Simulation summary

compound; symmetry; theory; result
Sr2NiRhIn4; Amm2; DFT-r2SCAN; "principal EFG component Vzz at the Ni site -2.12 ×10²¹ V/m²; ηQ(Ni) 0.88; size of the Ni NMR quadrupolar coupling CQ 8.32 MHz; highest Ni NQR frequency 4.67 MHz; principal EFG component Vzz at the Rh site 5.45 ×10²¹ V/m²; ηQ(Rh) 0.09"
carbon monoxide; P213; vdW-DF-C09; volume 17.3 Å3/atom